Formula  Space group  Method  Remark  Result
amorphous nickel-hafnium-phosphorus (45 at.% Ni, 31 at.% Hf and 24 at.% P)  -  DFT (r2SCAN)  a learned potential made the glass  density 10.443 g/cm³; formation energy -0.743 eV/atom
hexagonal WNiRu  P-6m2, no. 187  DFT (r2SCAN)  -  density 14.38 g/cm³; energy above competing phases -5 meV/atom; cohesive energy 6.36 eV/atom; states at Fermi level 0.52 per eV per atom
tetragonal Ba2Ag4GeSb3  P-4m2, no. 115  r²SCAN+rVV10  -  density 7.36 g/cm³
cubic Tm3Ni6Zn2  Im-3m, no. 229  DFT (r2SCAN)  -  density 9.86 g/cm³; energy above competing phases -16 meV/atom; states at Fermi level 0.39 per eV per atom
NbCrMn  Imma  DFT (r2SCAN)  -  density 7.94 g/cm³
tetragonal Sn4Te5  I4/m, no. 87  DFT (PBEsol)  -  density 6.501 g/cm³; mean distance to the nearest neighbour 2.998 Å; lattice constant a 9.610 Å; lattice constant c 6.156 Å; mean distance from the Te site to its first shell of neighbours 3.072 Å
orthorhombic Mn3Al4  Immm, no. 71  DFT (PBEsol)  -  density 4.810 g/cm³; mean distance to the nearest neighbour 2.477 Å; lattice constant a 2.662 Å; lattice constant b 4.078 Å; lattice constant c 17.35 Å; mean distance from the Al site to its first shell of neighbours 2.501 Å
hexagonal Ta2O2N  P6_3/m, no. 176  DFT (r2SCAN)  -  density 11.63 g/cm³; energy above competing phases 43 meV/atom; cohesive energy 7.52 eV/atom; states at Fermi level 0.01 per eV per atom
monoclinic Be15MoO16  Cm, no. 8  DFT (r2SCAN)  -  density 3.44 g/cm³; energy above competing phases 199 meV/atom; cohesive energy 6.07 eV/atom
tetragonal FeAlGe  I4mm, no. 107  DFT (r2SCAN)  -  density 6.57 g/cm³; energy above competing phases 122 meV/atom; cohesive energy 4.09 eV/atom; states at Fermi level 0.23 per eV per atom
hexagonal AcReH9  P6_3/mmc, no. 194  DFT (r2SCAN)  -  density 7.02 g/cm³
tetragonal Sr2Pd  I4/mcm, no. 140  DFT (r2SCAN)  -  density 4.635 g/cm³; mean distance to the nearest neighbour 3.261 Å; lattice constant a 7.515 Å; lattice constant c 7.146 Å; mean distance from the Pd site to its 10 nearest neighbours 3.323 Å
amorphous Al-doped SiO2 (5 cation % Al)  -  r²SCAN+rVV10  a learned potential made the glass; the cells have voids  density 2.24 g/cm³
amorphous cobalt-iron-niobium (60 at.% Co, 29 at.% Fe and 11 at.% Nb)  -  DFT (r2SCAN)  a learned potential made the glass  density 8.539 g/cm³; mean coordination 12.67; mean bond length 2.590 Å; formation energy 0.072 eV/atom
amorphous Al-Hf-Ta-O (cation ratio Al:Hf:Ta = 40:36:24)  -  r²SCAN+rVV10  a learned potential made the glass  density 7.07 g/cm³
tetragonal Hf2OsZn  P4/mmm, no. 123  DFT (r2SCAN)  -  density 14.63 g/cm³; energy above competing phases 14 meV/atom; cohesive energy 6.08 eV/atom; states at Fermi level 0.22 per eV per atom
Ga2RuO6  P321  DFT (r2SCAN)  -  density 6.03 g/cm³; energy above competing phases 81 meV/atom; cohesive energy 4.70 eV/atom; states at Fermi level 0.19 per eV per atom
tetragonal Na2TlPSe4  I-42m, no. 121  hybrid DFT (HSE06)  -  density 4.300 g/cm³; mean distance to the nearest neighbour 2.530 Å; lattice constant a 7.442 Å; lattice constant c 8.328 Å; mean distance from the Se site to its first shell of neighbours 2.204 Å
monoclinic CaDy16HfSe8S19  Cm, no. 8  DFT (r2SCAN)  -  density 5.51 g/cm³; energy above competing phases 42 meV/atom
amorphous (Al0.8B0.2)2O3  -  r²SCAN+rVV10  a learned potential made the glass  density 3.036 g/cm³; Young's modulus 152.414 GPa; mean coordination of the cations 4.362; mean bond length 1.754 Å; formation energy -3.073 eV/atom
HgAsO3  P-31m  r²SCAN+rVV10  -  density 6.91 g/cm³; energy above competing phases -8 meV/atom; cohesive energy 3.56 eV/atom
rhombohedral TiNbC  R-3m, no. 166  DFT (r2SCAN)  -  density 6.17 g/cm³
amorphous Ti-Ge-Nb-O (cation ratio Ti:Ge:Nb = 61:22:17)  -  r²SCAN+rVV10  a learned potential made the glass  density 4.06 g/cm³
orthorhombic CuPt2Ru2IrO12  Cmmm, no. 65  DFT (r2SCAN)  -  density 9.11 g/cm³; energy above competing phases 15 meV/atom; cohesive energy 4.70 eV/atom; states at Fermi level 0.34 per eV per atom
monoclinic CaFe2Si4O12  C2, no. 5  r²SCAN+U  -  density 3.51 g/cm³; energy above competing phases 21 meV/atom
orthorhombic PbCuPdSe3  P2_12_12_1, no. 19  DFT (r2SCAN)  -  density 7.34 g/cm³; energy above competing phases 52 meV/atom; cohesive energy 3.44 eV/atom; states at Fermi level 0.82 per eV per atom
CuPtO2  Pmna  DFT (r2SCAN)  -  density 10.24 g/cm³; energy above competing phases -33 meV/atom; cohesive energy 4.49 eV/atom
monoclinic V4Se3S5  Cm, no. 8  rVV10  -  density 4.409 g/cm³; mean distance to the nearest neighbour 2.401 Å; lattice constant a 11.45 Å; lattice constant b 6.597 Å; lattice constant c 5.993 Å; β of the conventional cell 90.75 °
amorphous iron-cobalt-phosphorus (49 at.% Fe, 37 at.% Co and 14 at.% P)  -  DFT (r2SCAN)  a learned potential made the glass  density 7.700 g/cm³; mean coordination 12.375; mean bond length 2.542 Å; formation energy -0.066 eV/atom
rhombohedral ScTi2AlO6  R3, no. 146  DFT (r2SCAN)  -  density 4.229 g/cm³; mean distance to the nearest neighbour 1.957 Å; lattice constant a 5.114 Å; lattice constant c 13.71 Å; mean distance from the Al site to its 6 nearest neighbours 1.933 Å
hexagonal ZrFe3Ge2  P6_3/mmc, no. 194  DFT (r2SCAN)  -  density 7.66 g/cm³; energy above competing phases 38 meV/atom; cohesive energy 4.88 eV/atom; states at Fermi level 0.58 per eV per atom
monoclinic Na4CdO3  P2_1/c, no. 14  r²SCAN+rVV10  -  density 3.65 g/cm³; energy above competing phases 21 meV/atom; cohesive energy 3.17 eV/atom